Simulation summary

## pyrite-type OsTe2
PBE0 results
unit-cell edge length a: 6.399 Å
experiment: a = 6.38 Å (C2 (pyrite type), diffraction)

## scandium platinum aluminum germanide Sc2Pt4AlGe [#38]
r2SCAN meta-GGA results
intraband plasma frequency: 3.45 eV
root-mean-square Fermi velocity: 5.11 ×10⁵ m/s
figure of merit ρ0λ: 23.0 ×10⁻¹⁶ Ω m²
plasma frequency along the direction where it is lowest: 2.22 eV
maximum Drude plasma frequency: 4.78 eV
best-axis ρλ: 12.4 ×10⁻¹⁶ Ω m²

## indium copper antimonide InCuSb [#216]
DFT (PBEsol) results
cell volume per atom: 21.6 Å³ per atom

## yttrium molybdenum oxide Y3MoO7 [#20], (001) face, outermost layer Y2O3, subsurface 2 O, from the bulk band edges
r²SCAN+U results
surface electron affinity χ: 2.49 eV